Calculated properties

- rhombohedral In₆NP₄As (R3, rhombohedral): r2SCAN unit cell volume (hexagonal axes, Z = 3) 866.8 Å³